Computed values

compound & space group & theory & result \\
\hline
Na$_{3}$Sc$_{2}$InS$_{6}$ & C2/m & PET-OMAD-S (machine-learned potential) & volume of the conventional unit cell (24 atoms) 481.9 Å³ \\
Fr2CsI3Cl6 & C2/m & r²SCAN+D4 & volume of the conventional unit cell (Z = 2) 867.8 Å³ \\